{"formula": "orthorhombic Al3As3BSb", "sg": "Amm2, No. 38", "xc": "OFR2", "unit cell volume [Å³]": 347.7, "number of formula units Z": 2}
{"formula": "monoclinic Nb2O5", "sg": "C2/m, No. 12", "xc": "DFT-r2SCAN", "unit cell volume [Å³]": 243.3, "number of formula units Z": 2}
{"formula": "monoclinic Mn2O8Sn3", "sg": "C2/m, No. 12", "xc": "DFT-PBEsol", "unit cell volume [Å³]": 334.3, "number of atoms in the cell": 26, "volume per atom [Å³]": 12.86}
{"formula": "triclinic Ag4B4SSe6Te", "sg": "P1, No. 1", "xc": "DFT-PBEsol", "unit cell volume [Å³]": 297.7, "number of atoms in the cell": 16}